r2SCAN predicts that ilmenite SnCdO3 (space group R-3, no. 148) has a vibrational entropy S_vib at T = 50 K of 9.0 J/(mol K), a vibrational entropy S_vib at T = 100 K of 30.0 J/(mol K), a vibrational entropy S_vib at T = 200 K of 72.5 J/(mol K), a vibrational entropy S_vib at T = 298 K of 108.0 J/(mol K), a vibrational entropy S_vib at T = 600 K of 184.5 J/(mol K) and a vibrational entropy S_vib at T = 1000 K of 245.5 J/(mol K).

r2SCAN+rVV10 predicts that Mg5TeSe4 (space group P3m1) has a vibrational entropy S_vib at T = 50 K of 49 J/(mol K), a vibrational entropy S_vib at T = 100 K of 124 J/(mol K), a vibrational entropy S_vib at T = 200 K of 249 J/(mol K), a vibrational entropy S_vib at T = 298 K of 337 J/(mol K), a vibrational entropy S_vib at T = 600 K of 504 J/(mol K) and a vibrational entropy S_vib at T = 1000 K of 630 J/(mol K).

r2SCAN predicts that CaRuF6 (space group R-3) has a vibrational entropy S_vib at T = 50 K of 25.6 J/(mol K), a vibrational entropy S_vib at T = 100 K of 68.8 J/(mol K), a vibrational entropy S_vib at T = 200 K of 148.8 J/(mol K), a vibrational entropy S_vib at T = 298 K of 211.2 J/(mol K), a vibrational entropy S_vib at T = 600 K of 337.6 J/(mol K) and a vibrational entropy S_vib at T = 1000 K of 436.0 J/(mol K).

r2SCAN gives monoclinic AlCuSeS (space group Cc, no. 9) a vibrational entropy S_vib at T = 50 K of 13.2 J/(mol K), a vibrational entropy S_vib at T = 100 K of 39.6 J/(mol K), a vibrational entropy S_vib at T = 200 K of 85.6 J/(mol K), a vibrational entropy S_vib at T = 298 K of 119.2 J/(mol K), a vibrational entropy S_vib at T = 600 K of 184.8 J/(mol K) and a vibrational entropy S_vib at T = 1000 K of 234.8 J/(mol K).

r2SCAN predicts that orthorhombic SrBa3O4 (space group Cmmm, no. 65) has a vibrational entropy S_vib at T = 50 K of 32.8 J/(mol K), a vibrational entropy S_vib at T = 100 K of 99.2 J/(mol K), a vibrational entropy S_vib at T = 200 K of 204.0 J/(mol K), a vibrational entropy S_vib at T = 298 K of 276.0 J/(mol K), a vibrational entropy S_vib at T = 600 K of 410.4 J/(mol K) and a vibrational entropy S_vib at T = 1000 K of 511.2 J/(mol K).

r2SCAN predicts that tetragonal YSi3 (space group I4/mmm, no. 139) has a vibrational entropy S_vib at T = 50 K of 6.4 J/(mol K), a vibrational entropy S_vib at T = 100 K of 28.8 J/(mol K), a vibrational entropy S_vib at T = 200 K of 74.4 J/(mol K), a vibrational entropy S_vib at T = 298 K of 108.4 J/(mol K), a vibrational entropy S_vib at T = 600 K of 174.4 J/(mol K) and a vibrational entropy S_vib at T = 1000 K of 224.8 J/(mol K).

r2SCAN gives monoclinic Cu2C2N3H2Br2 (space group C2/c, no. 15) a vibrational entropy S_vib at T = 50 K of 42 J/(mol K), a vibrational entropy S_vib at T = 100 K of 98 J/(mol K), a vibrational entropy S_vib at T = 200 K of 180 J/(mol K), a vibrational entropy S_vib at T = 298 K of 240 J/(mol K), a vibrational entropy S_vib at T = 600 K of 370 J/(mol K) and a vibrational entropy S_vib at T = 1000 K of 485 J/(mol K).

r2SCAN gives monoclinic Ti2CuO5 (space group C2/c, no. 15) a vibrational entropy S_vib at T = 50 K of 5.6 J/(mol K), a vibrational entropy S_vib at T = 100 K of 28.8 J/(mol K), a vibrational entropy S_vib at T = 200 K of 88.0 J/(mol K), a vibrational entropy S_vib at T = 298 K of 141.6 J/(mol K), a vibrational entropy S_vib at T = 600 K of 260.0 J/(mol K) and a vibrational entropy S_vib at T = 1000 K of 357.6 J/(mol K).

r2SCAN+U+rVV10 predicts that triclinic Cr2ZnF12 (space group P-1, no. 2) has a vibrational entropy S_vib at T = 50 K of 33 J/(mol K), a vibrational entropy S_vib at T = 100 K of 104 J/(mol K), a vibrational entropy S_vib at T = 200 K of 238 J/(mol K), a vibrational entropy S_vib at T = 298 K of 346 J/(mol K), a vibrational entropy S_vib at T = 600 K of 576 J/(mol K) and a vibrational entropy S_vib at T = 1000 K of 759 J/(mol K).

r2SCAN gives Egyptian blue (CuCaSi4O10) a vibrational entropy S_vib at T = 50 K of 19 J/(mol K), a vibrational entropy S_vib at T = 100 K of 66 J/(mol K), a vibrational entropy S_vib at T = 200 K of 166 J/(mol K), a vibrational entropy S_vib at T = 298 K of 258 J/(mol K), a vibrational entropy S_vib at T = 600 K of 470 J/(mol K) and a vibrational entropy S_vib at T = 1000 K of 654 J/(mol K).

r2SCAN predicts that orthorhombic Dy2OS2 (space group Pnma, no. 62) has a vibrational entropy S_vib at T = 50 K of 14.5 J/(mol K), a vibrational entropy S_vib at T = 100 K of 46.0 J/(mol K), a vibrational entropy S_vib at T = 200 K of 102.0 J/(mol K), a vibrational entropy S_vib at T = 298 K of 144.0 J/(mol K), a vibrational entropy S_vib at T = 600 K of 225.5 J/(mol K) and a vibrational entropy S_vib at T = 1000 K of 288.0 J/(mol K).

r2SCAN predicts that orthorhombic AlSmO3 (space group Pnma, no. 62) has a vibrational entropy S_vib at T = 50 K of 5.0 J/(mol K), a vibrational entropy S_vib at T = 100 K of 19.0 J/(mol K), a vibrational entropy S_vib at T = 200 K of 53.0 J/(mol K), a vibrational entropy S_vib at T = 298 K of 85.0 J/(mol K), a vibrational entropy S_vib at T = 600 K of 158.0 J/(mol K) and a vibrational entropy S_vib at T = 1000 K of 218.0 J/(mol K).

r2SCAN gives hexagonal Nb3CoS6 (space group P6322, no. 182) a vibrational entropy S_vib at T = 50 K of 12 J/(mol K), a vibrational entropy S_vib at T = 100 K of 54 J/(mol K), a vibrational entropy S_vib at T = 200 K of 154 J/(mol K), a vibrational entropy S_vib at T = 298 K of 235 J/(mol K), a vibrational entropy S_vib at T = 600 K of 396 J/(mol K) and a vibrational entropy S_vib at T = 1000 K of 521 J/(mol K).

r2SCAN predicts that monoclinic Ca2TeO5 (space group C2/c, no. 15) has a vibrational entropy S_vib at T = 50 K of 6.4 J/(mol K), a vibrational entropy S_vib at T = 100 K of 32.8 J/(mol K), a vibrational entropy S_vib at T = 200 K of 95.2 J/(mol K), a vibrational entropy S_vib at T = 298 K of 150.4 J/(mol K), a vibrational entropy S_vib at T = 600 K of 269.6 J/(mol K) and a vibrational entropy S_vib at T = 1000 K of 367.2 J/(mol K).

r2SCAN+U gives rhombohedral FeNi2BiO6 (space group R3, no. 146) a vibrational entropy S_vib at T = 50 K of 9 J/(mol K), a vibrational entropy S_vib at T = 100 K of 39 J/(mol K), a vibrational entropy S_vib at T = 200 K of 118 J/(mol K), a vibrational entropy S_vib at T = 298 K of 188 J/(mol K), a vibrational entropy S_vib at T = 600 K of 341 J/(mol K) and a vibrational entropy S_vib at T = 1000 K of 463 J/(mol K).

r2SCAN predicts that rhombohedral GaInO3 (space group R-3, no. 148) has a vibrational entropy S_vib at T = 50 K of 5.0 J/(mol K), a vibrational entropy S_vib at T = 100 K of 20.5 J/(mol K), a vibrational entropy S_vib at T = 200 K of 59.5 J/(mol K), a vibrational entropy S_vib at T = 298 K of 94.0 J/(mol K), a vibrational entropy S_vib at T = 600 K of 169.0 J/(mol K) and a vibrational entropy S_vib at T = 1000 K of 230.0 J/(mol K).